{"compound": "BeB2O4", "space_group": "Pna2_1, no. 33", "method": "DFT-r2SCAN", "highest principal lattice thermal conductivity (LTC) at room temperature from an r2SCAN phonon BTE calculation [W/(m K)]": 135.88}
{"compound": "Cs2Li2GeO4", "space_group": "P-1, no. 2", "method": "DFT-r2SCAN", "highest principal lattice thermal conductivity (LTC) at room temperature from an r2SCAN phonon BTE calculation [W/(m K)]": 1.31}
{"compound": "Cu2Ga2TeSe3", "space_group": "C2, no. 5", "method": "DFT-r2SCAN", "highest principal lattice thermal conductivity (LTC) at room temperature from an r2SCAN phonon BTE calculation [W/(m K)]": 7.63}
{"compound": "YInO3", "space_group": "P63cm", "method": "DFT-r2SCAN", "highest principal lattice thermal conductivity (LTC) at room temperature from an r2SCAN phonon BTE calculation [W/(m K)]": 13.32, "r2SCAN isotope effect P = (κ_pure − κ_nat)/κ_nat on the lattice thermal conductivity at room temperature [%]": 0.89}
{"compound": "distrontium stannate", "space_group": "P4_2/ncm, no. 138", "method": "DFT-r2SCAN", "highest principal lattice thermal conductivity (LTC) at room temperature from an r2SCAN phonon BTE calculation [W/(m K)]": 2.72}
{"compound": "lutetium tantalum oxide (Lu3TaO7)", "space_group": "C222_1, no. 20", "method": "DFT-r2SCAN", "highest principal lattice thermal conductivity (LTC) at room temperature from an r2SCAN phonon BTE calculation [W/(m K)]": 2.65, "r2SCAN-calculated κ_ph/CLTE at room temperature [MW/m]": 0.51}
{"compound": "ordered Mg0.5Zn0.5O", "space_group": "Pna2_1, no. 33", "system": "temperature: 300", "method": "DFT-r2SCAN", "highest principal lattice thermal conductivity (LTC) at room temperature from an r2SCAN phonon BTE calculation [W/(m K)]": 28.58, "average LTC at room temperature excluding isotope scattering, from r2SCAN Boltzmann transport calculations [W/(m K)]": 27.08, "relative weight of four-phonon processes in the scattering of heat-conducting phonons at room temperature (r2SCAN Boltzmann transport) [%]": 5.5, "mean free path above which phonons carry half of the heat at room temperature (Boltzmann transport, r²SCAN) [nm]": 161.1, "κ_ph,a (300 K, r2SCAN BTE) [W/(m K)]": 24.30, "κ_L along b at room temperature (r2SCAN, phonon BTE) [W/(m K)]": 24.05}
{"compound": "magnesium zinc oxide (MgZn2O3)", "space_group": "Imm2, no. 44", "system": "temperature: 300", "method": "DFT-r2SCAN", "highest principal lattice thermal conductivity (LTC) at room temperature from an r2SCAN phonon BTE calculation [W/(m K)]": 40.83, "average LTC at room temperature excluding isotope scattering, from r2SCAN Boltzmann transport calculations [W/(m K)]": 37.21, "relative weight of four-phonon processes in the scattering of heat-conducting phonons at room temperature (r2SCAN Boltzmann transport) [%]": 7.0, "mean free path above which phonons carry half of the heat at room temperature (Boltzmann transport, r²SCAN) [nm]": 122.6, "κ_ph,a (300 K, r2SCAN BTE) [W/(m K)]": 40.83, "κ_L along b at room temperature (r2SCAN, phonon BTE) [W/(m K)]": 29.74}
{"compound": "barium hafnium oxide (Ba6HfO8)", "space_group": "Fm-3m, no. 225", "method": "DFT-r2SCAN", "highest principal lattice thermal conductivity (LTC) at room temperature from an r2SCAN phonon BTE calculation [W/(m K)]": 1.84}
{"compound": "changchengite (BiIrS)", "system": "temperature: 300", "method": "r²SCAN+rVV10", "highest principal lattice thermal conductivity (LTC) at room temperature from an r2SCAN phonon BTE calculation [W/(m K)]": 18.53, "average LTC at room temperature excluding isotope scattering, from r2SCAN Boltzmann transport calculations [W/(m K)]": 18.65, "relative weight of four-phonon processes in the scattering of heat-conducting phonons at room temperature (r2SCAN Boltzmann transport) [%]": 5.0, "mean free path above which phonons carry half of the heat at room temperature (Boltzmann transport, r²SCAN) [nm]": 172.8, "κ_ph,a (300 K, r2SCAN BTE) [W/(m K)]": 18.53, "κ_L along b at room temperature (r2SCAN, phonon BTE) [W/(m K)]": 18.53}
{"compound": "CaAs2O6", "space_group": "P63/mcm", "system": "temperature: 300", "method": "DFT-r2SCAN", "highest principal lattice thermal conductivity (LTC) at room temperature from an r2SCAN phonon BTE calculation [W/(m K)]": 24.03, "average LTC at room temperature excluding isotope scattering, from r2SCAN Boltzmann transport calculations [W/(m K)]": 18.93, "relative weight of four-phonon processes in the scattering of heat-conducting phonons at room temperature (r2SCAN Boltzmann transport) [%]": 3.0, "mean free path above which phonons carry half of the heat at room temperature (Boltzmann transport, r²SCAN) [nm]": 53.4, "κ_ph,a (300 K, r2SCAN BTE) [W/(m K)]": 24.03, "κ_L along b at room temperature (r2SCAN, phonon BTE) [W/(m K)]": 24.03}
{"compound": "La3Au3Bi4", "space_group": "I-43d", "system": "temperature: 300", "method": "DFT-r2SCAN", "highest principal lattice thermal conductivity (LTC) at room temperature from an r2SCAN phonon BTE calculation [W/(m K)]": 1.32, "average LTC at room temperature excluding isotope scattering, from r2SCAN Boltzmann transport calculations [W/(m K)]": 1.32, "relative weight of four-phonon processes in the scattering of heat-conducting phonons at room temperature (r2SCAN Boltzmann transport) [%]": 4.9, "mean free path above which phonons carry half of the heat at room temperature (Boltzmann transport, r²SCAN) [nm]": 53.5, "κ_ph,a (300 K, r2SCAN BTE) [W/(m K)]": 1.32, "κ_L along b at room temperature (r2SCAN, phonon BTE) [W/(m K)]": 1.32}
{"compound": "KNaGa2Bi2Sb6", "space_group": "Pmn2_1, no. 31", "system": "temperature: 300", "method": "r²SCAN+rVV10", "highest principal lattice thermal conductivity (LTC) at room temperature from an r2SCAN phonon BTE calculation [W/(m K)]": 1.85, "average LTC at room temperature excluding isotope scattering, from r2SCAN Boltzmann transport calculations [W/(m K)]": 0.92, "relative weight of four-phonon processes in the scattering of heat-conducting phonons at room temperature (r2SCAN Boltzmann transport) [%]": 15.1, "mean free path above which phonons carry half of the heat at room temperature (Boltzmann transport, r²SCAN) [nm]": 15.1, "κ_ph,a (300 K, r2SCAN BTE) [W/(m K)]": 1.85, "κ_L along b at room temperature (r2SCAN, phonon BTE) [W/(m K)]": 0.47}
{"compound": "ordered Mg0.25Zn0.75Se", "space_group": "I-42m, no. 121", "method": "DFT-r2SCAN", "highest principal lattice thermal conductivity (LTC) at room temperature from an r2SCAN phonon BTE calculation [W/(m K)]": 12.92, "average LTC at room temperature excluding isotope scattering, from r2SCAN Boltzmann transport calculations [W/(m K)]": 13.45, "relative weight of four-phonon processes in the scattering of heat-conducting phonons at room temperature (r2SCAN Boltzmann transport) [%]": 14.8, "mean free path above which phonons carry half of the heat at room temperature (Boltzmann transport, r²SCAN) [nm]": 161.7, "κ_ph,a (300 K, r2SCAN BTE) [W/(m K)]": 12.92, "κ_L along b at room temperature (r2SCAN, phonon BTE) [W/(m K)]": 12.92}
{"compound": "ordered CdTe0.875Se0.125", "space_group": "F-43m, no. 216", "method": "r²SCAN+rVV10", "highest principal lattice thermal conductivity (LTC) at room temperature from an r2SCAN phonon BTE calculation [W/(m K)]": 3.76}
{"compound": "lead(II) titanate", "space_group": "Cmc2_1, no. 36", "system": "temperature: 300", "method": "DFT-r2SCAN", "highest principal lattice thermal conductivity (LTC) at room temperature from an r2SCAN phonon BTE calculation [W/(m K)]": 6.01, "average LTC at room temperature excluding isotope scattering, from r2SCAN Boltzmann transport calculations [W/(m K)]": 3.17, "relative weight of four-phonon processes in the scattering of heat-conducting phonons at room temperature (r2SCAN Boltzmann transport) [%]": 17.7, "mean free path above which phonons carry half of the heat at room temperature (Boltzmann transport, r²SCAN) [nm]": 7.6, "κ_ph,a (300 K, r2SCAN BTE) [W/(m K)]": 1.75, "κ_L along b at room temperature (r2SCAN, phonon BTE) [W/(m K)]": 1.72, "experimental value": "PbTiO3 (P4mm): thermal conductivity 2 W/(m K) (single crystal)"}
{"compound": "MgAl2GeN4", "space_group": "I-42m, no. 121", "method": "DFT-r2SCAN", "highest principal lattice thermal conductivity (LTC) at room temperature from an r2SCAN phonon BTE calculation [W/(m K)]": 93.66, "r2SCAN isotope effect P = (κ_pure − κ_nat)/κ_nat on the lattice thermal conductivity at room temperature [%]": 13.3}
{"compound": "Ra-Sn compound Ra2Sn", "space_group": "Fm-3m, no. 225", "system": "temperature: 300", "method": "DFT-r2SCAN", "highest principal lattice thermal conductivity (LTC) at room temperature from an r2SCAN phonon BTE calculation [W/(m K)]": 1.93, "average LTC at room temperature excluding isotope scattering, from r2SCAN Boltzmann transport calculations [W/(m K)]": 1.94, "relative weight of four-phonon processes in the scattering of heat-conducting phonons at room temperature (r2SCAN Boltzmann transport) [%]": 8.4, "mean free path above which phonons carry half of the heat at room temperature (Boltzmann transport, r²SCAN) [nm]": 38.9, "κ_ph,a (300 K, r2SCAN BTE) [W/(m K)]": 1.93, "κ_L along b at room temperature (r2SCAN, phonon BTE) [W/(m K)]": 1.93}
{"compound": "Mg2CdZnSe4", "space_group": "I-4", "system": "temperature: 300", "method": "DFT-r2SCAN", "highest principal lattice thermal conductivity (LTC) at room temperature from an r2SCAN phonon BTE calculation [W/(m K)]": 7.40, "average LTC at room temperature excluding isotope scattering, from r2SCAN Boltzmann transport calculations [W/(m K)]": 7.50, "relative weight of four-phonon processes in the scattering of heat-conducting phonons at room temperature (r2SCAN Boltzmann transport) [%]": 14.9, "mean free path above which phonons carry half of the heat at room temperature (Boltzmann transport, r²SCAN) [nm]": 137.9, "κ_ph,a (300 K, r2SCAN BTE) [W/(m K)]": 7.40, "κ_L along b at room temperature (r2SCAN, phonon BTE) [W/(m K)]": 7.40}
{"compound": "copper beryllium gallium telluride (CuBe2GaTe4)", "space_group": "I-42m, no. 121", "method": "r²SCAN+rVV10", "highest principal lattice thermal conductivity (LTC) at room temperature from an r2SCAN phonon BTE calculation [W/(m K)]": 22.59}
{"compound": "Li2GeSe3", "space_group": "Cmc2_1, no. 36", "method": "DFT-r2SCAN", "highest principal lattice thermal conductivity (LTC) at room temperature from an r2SCAN phonon BTE calculation [W/(m K)]": 3.31}
{"compound": "sodium tungsten phosphide (Na6WP4)", "space_group": "P6_3mc, no. 186", "method": "DFT-r2SCAN", "highest principal lattice thermal conductivity (LTC) at room temperature from an r2SCAN phonon BTE calculation [W/(m K)]": 2.22}
{"compound": "CdZn2O3", "space_group": "Cmc21", "system": "temperature: 300", "method": "DFT-r2SCAN", "highest principal lattice thermal conductivity (LTC) at room temperature from an r2SCAN phonon BTE calculation [W/(m K)]": 13.52, "average LTC at room temperature excluding isotope scattering, from r2SCAN Boltzmann transport calculations [W/(m K)]": 12.03, "relative weight of four-phonon processes in the scattering of heat-conducting phonons at room temperature (r2SCAN Boltzmann transport) [%]": 10.7, "mean free path above which phonons carry half of the heat at room temperature (Boltzmann transport, r²SCAN) [nm]": 62.7, "κ_ph,a (300 K, r2SCAN BTE) [W/(m K)]": 9.90, "κ_L along b at room temperature (r2SCAN, phonon BTE) [W/(m K)]": 11.20}
{"compound": "Sc2SiTe", "space_group": "P6_3/mmc, no. 194", "system": "temperature: 300", "method": "DFT-r2SCAN", "remark": "without scattering by electrons; metallic, and in good metals electrons carry most of the heat; the lattice part leaves out scattering by electrons, so may be too high", "highest principal lattice thermal conductivity (LTC) at room temperature from an r2SCAN phonon BTE calculation [W/(m K)]": 8.07, "average LTC at room temperature excluding isotope scattering, from r2SCAN Boltzmann transport calculations [W/(m K)]": 8.29, "κ_ph,a (300 K, r2SCAN BTE) [W/(m K)]": 8.07, "κ_L along b at room temperature (r2SCAN, phonon BTE) [W/(m K)]": 8.07, "phonon thermal conductivity along the c axis at room temperature from r2SCAN Boltzmann transport calculations [W/(m K)]": 7.70}